DFT results

We ran DFT (r2SCAN) on RuCo<sub>2</sub>YC [P4/mmm, #123] and found that its real relative permittivity (n² − k²) at 633 nm is 5.3 and its imaginary dielectric function ε<sub>2</sub>(633 nm) is 22.

When β-Ca2SiO4 [P21/c] is calculated with DFT (r2SCAN), the temperature coefficient of the band gap at 300 K is -1.65 meV/K, the band gap ZPR is -892 meV, the band gap renormalization at 300 K is -1180 meV, the E<sub>g</sub>(300 K) − E<sub>g</sub>(0 K) is -288 meV and the orientationally averaged clamped-ion permittivity is 3.10.

When a CdBr<sub>2</sub>/CdI<sub>2</sub> van der Waals heterostructure is calculated with r2SCAN+rVV10, the interlayer adhesion energy is 9.13 meV/Å², the interlayer spacing is 3.67 Å and the interfacial dipole step ΔV is -0.0410 eV.

We ran DFT (r2SCAN) on CrPt<sub>2</sub>Te<sub>2</sub> [R3m, #160] and found that its compression modulus is 35 GPa.

When the (110) surface of Ca<sub>3</sub>PI<sub>3</sub> [I4<sub>1</sub>32, #214] (top layer half a layer of Ca<sub>2</sub>I<sub>4</sub>, then PI<sub>3</sub>, from the bulk band edges) is calculated with hybrid DFT (HSE06), the E<sub>vac</sub> − E<sub>CBM</sub> is 2.70 eV.

We ran DFT (r2SCAN) on Fe<sub>2</sub>SeS<sub>3</sub> [Pm, #6] (at T = 300 K) and found that its upper cut-off frequency enclosing 50% of the integrated spectral thermal conductivity κ(ω) is 131 cm⁻¹ and its upper cut-off frequency enclosing 90% of the integrated spectral thermal conductivity κ(ω) is 248 cm⁻¹.

We ran MPB, on r2SCAN with the gap of HSE06 on zinc blende MgSe and found that its minimum wavelength for anomalous GVD in a waveguide is 767 nm.

When TaRh<sub>2</sub>Si [Cmcm, #63] is calculated with DFT (r2SCAN), the plasma frequency is 3.72 eV, the rms band velocity at the Fermi level is 4.68 ×10⁵ m/s, the ρλ is 18.3 ×10⁻¹⁶ Ω m², the ħω_p,min is 3.20 eV, the plasma frequency along the direction where it is highest is 4.48 eV and the product of resistivity and electron mean free path along the most favourable axis is 14.7 ×10⁻¹⁶ Ω m².

When Au<sub>2</sub>Pd<sub>5</sub>Mo [I4/mmm, #139] is calculated with r2SCAN+SOC, the anisotropy constant K is 0.069 MJ/m³ and the magnetic anisotropy ΔE is 0.054 meV per magnetic atom.

We ran optPBE-vdW on Co substituting for Ni (site 1 of 4) in ScMn3Ni8 [P3m1] (1 in 24) (remark: doubtful: it includes the strain energy of another functional's geometry) and found that its substitutional energy is 0.09 eV.

We ran r2SCAN+rVV10 on CdSnSbAs [I212121] and found that its elastic stiffness C44 is 29.7 GPa, its elastic stiffness C55 is 28.9 GPa and its elastic stiffness C66 is 29.9 GPa.

We ran DFT (r2SCAN) on Ga<sub>4</sub>IrCo<sub>3</sub> [I4/mmm, #139] and found that its Fermi-level DOS including spin-orbit effects is 0.27 per eV per atom.